First-principles data

r2SCAN+U shifted to the HSE06 gap predicts that BiFe(AsO4)2 [I-4m2] has a computed onset above band gap of 0.26 eV, an onset of direct absorption at 10 per μm of 3.35 eV, a direct absorption at 589 nm of 2.4 per μm and an efficiency of an ideal solar cell 0.5 μm thick by direct absorption of 20.4 %.

r2SCAN shifted to the HSE06 gap predicts that AgScSnS3 [Cmcm] has a computed onset above band gap of 0.45 eV, an onset of direct absorption at 10 per μm of 2.19 eV, a direct absorption at 589 nm of 4.1 per μm and an efficiency of an ideal solar cell 0.5 μm thick by direct absorption of 15.7 %.

r2SCAN shifted to the HSE06 gap gives Nb2OsPtSn2 [I-42d] a computed onset above band gap of 0.67 eV, an onset of direct absorption at 10 per μm of 1.84 eV, a direct absorption at 589 nm of 30 per μm and an efficiency of an ideal solar cell 0.5 μm thick by direct absorption of 16.1 %.

r2SCAN+U shifted to the HSE06 gap gives Li6CrBr8 [I4/mmm] a computed onset above band gap of 0.17 eV, an onset of direct absorption at 10 per μm of 6.05 eV, a direct absorption at 589 nm of 0.00 per μm and an efficiency of an ideal solar cell 0.5 μm thick by direct absorption of 4.7 %.

r2SCAN+U shifted to the HSE06 gap predicts that CaMoSiO5 [C2/c] has a computed onset above band gap of 0.35 eV, an onset of direct absorption at 10 per μm of 1.53 eV and an efficiency of an ideal solar cell 0.5 μm thick by direct absorption of 21.4 %.

r2SCAN+U shifted to the HSE06 gap gives Cu3Mn(SeO3)4 [P-1] a computed onset above band gap of 0.19 eV, an onset of direct absorption at 10 per μm of 3.07 eV, a direct absorption at 589 nm of 3.2 per μm and an efficiency of an ideal solar cell 0.5 μm thick by direct absorption of 15.6 %.

r2SCAN+rVV10 shifted to the HSE06 gap gives C17H11N3O3 [P21] a computed onset above band gap of 0.04 eV, an onset of direct absorption at 10 per μm of 2.74 eV, a direct absorption at 589 nm of 0.00 per μm and an efficiency of an ideal solar cell 0.5 μm thick by direct absorption of 4.2 %.

r2SCAN+rVV10 shifted to the HSE06 gap predicts that SrGdCuTeSe2 [Cmcm] has a computed onset above band gap of 0.79 eV, an onset of direct absorption at 10 per μm of 3.05 eV, a direct absorption at 589 nm of 0.40 per μm and an efficiency of an ideal solar cell 0.5 μm thick by direct absorption of 12.9 %.

r2SCAN shifted to the HSE06 gap predicts that LaCuOTe [P4/nmm] has a computed onset above band gap of 0.19 eV, an onset of direct absorption at 10 per μm of 3.24 eV, a direct absorption at 589 nm of 0.00 per μm and an efficiency of an ideal solar cell 0.5 μm thick by direct absorption of 13.5 %.

r2SCAN+rVV10 shifted to the HSE06 gap predicts that Mo2Te3Se [P-6m2] has a computed onset above band gap of 0.81 eV, an onset of direct absorption at 10 per μm of 1.61 eV, a direct absorption at 589 nm of 34 per μm and an efficiency of an ideal solar cell 0.5 μm thick by direct absorption of 8.3 %.

r2SCAN+rVV10 shifted to the HSE06 gap gives RbK2VSe4 [I-42m] a computed onset above band gap of 0.03 eV, an onset of direct absorption at 10 per μm of 2.35 eV, a direct absorption at 589 nm of 4.6 per μm and an efficiency of an ideal solar cell 0.5 μm thick by direct absorption of 22.5 %.

r2SCAN+U shifted to the HSE06 gap predicts that MnV2O6 [C2/m] has a computed onset above band gap of 0.04 eV, a direct absorption at 589 nm of 0.00 per μm and an efficiency of an ideal solar cell 0.5 μm thick by direct absorption of 10.5 %.